[r2SCAN meta-GGA] Fe3NiRh12 [P4/mmm, tetragonal]: magnetization = 0.37 T, spin polarization ratio at the Fermi level = -15 %